Hf$_{3}$MnSe$_{8}$ (R$\bar{3}$m, No. 166)
functional: r2SCAN+rVV10
3d-projected local density of states at the Fermi level per eV per manganese atom: 0.20
5d-projected local density of states at the Fermi level per eV per hafnium atom: 0.037
4p-projected local density of states at the Fermi level per eV per selenium atom: 0.19

InSc$_{4}$C$_{2}$S (P$\bar{6}$m2, No. 187)
functional: DFT (r2SCAN)
3d-projected local density of states at the Fermi level per eV per scandium atom: 0.18
5s-projected local density of states at the Fermi level per eV per indium atom: 0.066
5p-projected local density of states at the Fermi level per eV per indium atom: 0.56
2p-projected local density of states at the Fermi level per eV per carbon atom: 0.010
3p-projected local density of states at the Fermi level per eV per sulfur atom: 0.002

Bi3AmS6 (P21/m)
functional: r2SCAN+rVV10
6s-projected local density of states at the Fermi level per eV per bismuth atom: 0.010
6p-projected local density of states at the Fermi level per eV per bismuth atom: 0.018
6d-projected local density of states at the Fermi level per eV per americium atom: 0.056
5f-projected local density of states at the Fermi level per eV per americium atom: 2.02
3p-projected local density of states at the Fermi level per eV per sulfur atom: 0.099

Al$_{8}$La$_{3}$Ca (P3m1, No. 156)
functional: DFT (r2SCAN)
3d-projected local density of states at the Fermi level per eV per calcium atom: 0.50
5d-projected local density of states at the Fermi level per eV per lanthanum atom: 0.76
4f-projected local density of states at the Fermi level per eV per lanthanum atom: 0.10
3p-projected local density of states at the Fermi level per eV per aluminum atom: 0.33

Ni$_{2}$Ta$_{4}$C (Fd$\bar{3}$m, No. 227)
functional: DFT (r2SCAN)
5d-projected local density of states at the Fermi level per eV per tantalum atom: 1.01
3d-projected local density of states at the Fermi level per eV per nickel atom: 0.81
2p-projected local density of states at the Fermi level per eV per carbon atom: 0.11

MoW$_{7}$ (R$\bar{3}$m, No. 166)
functional: DFT (r2SCAN)
5d-projected local density of states at the Fermi level per eV per tungsten atom: 0.32
4d-projected local density of states at the Fermi level per eV per molybdenum atom: 0.38

YLa$_{2}$C$_{6}$ (C2/m, No. 12)
functional: DFT (r2SCAN)
5d-projected local density of states at the Fermi level per eV per lanthanum atom: 0.50
4f-projected local density of states at the Fermi level per eV per lanthanum atom: 0.12
4d-projected local density of states at the Fermi level per eV per yttrium atom: 0.45
2p-projected local density of states at the Fermi level per eV per carbon atom: 0.16

AmLa$_{4}$N$_{5}$ (I4, No. 79)
functional: DFT (r2SCAN)
5d-projected local density of states at the Fermi level per eV per lanthanum atom: 0.036
4f-projected local density of states at the Fermi level per eV per lanthanum atom: 0.007
6d-projected local density of states at the Fermi level per eV per americium atom: 0.022
5f-projected local density of states at the Fermi level per eV per americium atom: 0.53
2p-projected local density of states at the Fermi level per eV per nitrogen atom: 0.035

GaAu$_{2}$Ag$_{2}$ (Cmcm, No. 63)
functional: DFT (r2SCAN)
4d-projected local density of states at the Fermi level per eV per silver atom: 0.064
5d-projected local density of states at the Fermi level per eV per gold atom: 0.090
4s-projected local density of states at the Fermi level per eV per gallium atom: 0.14
4p-projected local density of states at the Fermi level per eV per gallium atom: 0.49

BaF (R$\bar{3}$m, No. 166)
functional: DFT (r2SCAN)
5d-projected local density of states at the Fermi level per eV per barium atom: 0.94
2p-projected local density of states at the Fermi level per eV per fluorine atom: 0.032

Co$_{5}$MoMg$_{2}$B$_{2}$ (P4/mbm, No. 127)
functional: DFT (r2SCAN)
4d-projected local density of states at the Fermi level per eV per molybdenum atom: 0.78
3d-projected local density of states at the Fermi level per eV per cobalt atom: 0.42
2p-projected local density of states at the Fermi level per eV per boron atom: 0.15

Cu3OF5 (P1)
functional: DFT (r2SCAN)
3d-projected local density of states at the Fermi level per eV per copper atom: 0.17
2p-projected local density of states at the Fermi level per eV per oxygen atom: 0.18
2p-projected local density of states at the Fermi level per eV per fluorine atom: 0.029